Computed values

[r2SCAN+D4] monoclinic As2Te9Cl4 in C2: unit-cell volume = 1040 Å³, number of formula units Z = 2